Simulation summary

According to r2SCAN+D3(BJ), rock-salt LiCl in Fm-3m has a unit cell volume of 127.5 Å³ and a number of atoms in the cell of 8. At the r2SCAN+U level, V$_{2}$Fe$_{3}$CoO$_{10}$ in C2 shows a unit cell volume (Z = 4) of 780.2 Å³. At the r2SCAN meta-GGA level, Ag$_{3}$B$_{2}$ in P$\bar{1}$ shows a unit-cell volume (65 atoms) of 869.0 Å³ and a volume per atom of 13.37 Å³. At the r2SCAN meta-GGA level, TiSi2C3 in P3m1 shows a cell volume V (12 atoms) of 134.8 Å³ and a volume per atom of 11.23 Å³. At the PBEsol+D3 level, BiSbSe$_{3}$ in R3m shows a volume of the unit cell (hexagonal axes) of 402.4 Å³ and a number of atoms in the cell of 15. According to r2SCAN meta-GGA, Y4Mg3In14Sn3N24 in P3 has a unit cell volume of 721.9 Å³ and a number of atoms in the cell of 48. According to PET-OMat-S (machine-learned potential), Ni$_{2}$PtCo$_{6}$ in P$\bar{3}$m1 has a volume of the unit cell of 104.3 Å³, a number of atoms in the cell of 9 and a volume per atom of 11.58 Å³. At the r2SCAN+rVV10 level, Ir$_{3}$Te$_{2}$I$_{5}$ in P$\bar{1}$ shows a cell volume V (Z = 2) of 604.6 Å³. At the PET-OMat-S (machine-learned potential) level, GaInSc$_{2}$N$_{4}$ in P2/m shows a unit cell volume of 92.05 Å³ and a number of atoms in the cell of 8. At the PET-MAD-S 1.6 (machine-learned potential) level, NbTiHf$_{2}$N$_{4}$ in Cmmm shows a unit cell volume (Z = 2) of 175.0 Å³. At the MACE-MPA-0+D3(BJ) (machine-learned potential) level, Sc2SSeH2 in P-3m1 shows a unit-cell volume (Z = 1) of 79.23 Å³ and a volume per atom of 13.21 Å³. According to r2SCAN+U, PbNiAtO6 in P312 has a cell volume of 114.6 Å³ and a number of atoms in the cell of 9. According to SevenNet-l3i5 (machine-learned potential), ordered Sc$_{0.5}$Al$_{0.5}$N in P3m1 has a unit cell volume (4 atoms) of 50.32 Å³. At the PBEsol+D3(BJ) level, Li$_{2}$CsAs in R$\bar{3}$m shows a unit cell volume (hexagonal axes) of 300.3 Å³ and a number of atoms in the cell of 12. According to SOGGA, CdHg$_{3}$SeTe$_{3}$ in Pmm2 has a unit cell volume of 261.0 Å³ and a number of formula units Z of 1. At the r2SCAN meta-GGA level, CsV$_{3}$O$_{12}$SeTe in P6$_{3}$ shows a volume of the unit cell (Z = 2) of 514.4 Å³.